DFT results

According to r2SCAN+rVV10, orthorhombic Mg1 Rb2 Sb2 Tl1 in Ibam, #72 has an interband contribution to ε$_{2}$ at 3 eV of 11 and an interband contribution to ε$_{2}$ at 5 eV of 5.8.

At the r2SCAN+rVV10 level, Y6SbTe3S2 in C2/m shows an interband contribution to ε$_{2}$ at 3 eV of 5.5 and an interband contribution to ε$_{2}$ at 5 eV of 8.0.

At the r²SCAN level, rhombohedral Na1 S2 Zr1 in R-3m, #166 shows an interband contribution to ε$_{2}$ at 3 eV of 4.8 and an interband contribution to ε$_{2}$ at 5 eV of 4.9.

At the r²SCAN level, tetragonal In2 Ti1 Zr1 in P4/mmm, #123 shows an interband contribution to ε$_{2}$ at 0.5 eV of 47, an interband contribution to ε$_{2}$ at 0.75 eV of 38, an interband contribution to ε$_{2}$ at 1 eV of 30, an interband contribution to ε$_{2}$ at 1.25 eV of 28, an interband contribution to ε$_{2}$ at 1.5 eV of 22 and an interband contribution to ε$_{2}$ at 2 eV of 16.

At the r²SCAN level, FeRuIrGa in F-43m shows an interband contribution to ε$_{2}$ at 0.5 eV of 16, an interband contribution to ε$_{2}$ at 0.75 eV of 18, an interband contribution to ε$_{2}$ at 1 eV of 15, an interband contribution to ε$_{2}$ at 1.25 eV of 9.5, an interband contribution to ε$_{2}$ at 1.5 eV of 14 and an interband contribution to ε$_{2}$ at 2 eV of 29.

At the r²SCAN level, tetragonal As2 Pa1 in P4/nmm, #129 shows an interband contribution to ε$_{2}$ at 0.5 eV of 21, an interband contribution to ε$_{2}$ at 0.75 eV of 17, an interband contribution to ε$_{2}$ at 1 eV of 16, an interband contribution to ε$_{2}$ at 1.25 eV of 16, an interband contribution to ε$_{2}$ at 1.5 eV of 18 and an interband contribution to ε$_{2}$ at 2 eV of 27.

According to r2SCAN+rVV10, monoclinic Bi5 Sc6 Te1 in C2/m, #12 has an interband contribution to ε$_{2}$ at 3 eV of 15 and an interband contribution to ε$_{2}$ at 5 eV of 8.3.

According to r²SCAN, tetragonal Ca2 Hf1 P3 Pt7 in I-4m2, #119 has an interband contribution to ε$_{2}$ at 3 eV of 14 and an interband contribution to ε$_{2}$ at 5 eV of 8.9.

According to r2SCAN+rVV10, tetragonal Au1 Bi4 Rh1 in P4/mmm, #123 has an interband contribution to ε$_{2}$ at 3 eV of 15 and an interband contribution to ε$_{2}$ at 5 eV of 6.9.

According to r²SCAN, monoclinic Al3 Pt1 Y1 in P2$_{1}$/m, #11 has an interband contribution to ε$_{2}$ at 0.5 eV of 42, an interband contribution to ε$_{2}$ at 0.75 eV of 34, an interband contribution to ε$_{2}$ at 1 eV of 32, an interband contribution to ε$_{2}$ at 1.25 eV of 26, an interband contribution to ε$_{2}$ at 1.5 eV of 23 and an interband contribution to ε$_{2}$ at 2 eV of 21.

At the r²SCAN level, tetragonal Ag1 Cu1 Zn1 in P4/nmm, #129 shows an interband contribution to ε$_{2}$ at 0.5 eV of 49, an interband contribution to ε$_{2}$ at 0.75 eV of 25, an interband contribution to ε$_{2}$ at 1 eV of 19, an interband contribution to ε$_{2}$ at 1.25 eV of 11, an interband contribution to ε$_{2}$ at 1.5 eV of 7.6 and an interband contribution to ε$_{2}$ at 2 eV of 1.9.

According to r²SCAN, tetragonal Ba1 Ge2 In1 Mg1 in I-4m2, #119 has an interband contribution to ε$_{2}$ at 0.5 eV of 29, an interband contribution to ε$_{2}$ at 0.75 eV of 14, an interband contribution to ε$_{2}$ at 1 eV of 13, an interband contribution to ε$_{2}$ at 1.25 eV of 13, an interband contribution to ε$_{2}$ at 1.5 eV of 14 and an interband contribution to ε$_{2}$ at 2 eV of 19.